Calculated properties

[DFT (r2SCAN)] Cu6Sn5 with Zn substituted for 2 of the 10 Sn atoms: volume change on forming from the elements = -4.11 %, heat of formation = -0.0349 eV/atom, energy above competing phases = 0.023 eV/atom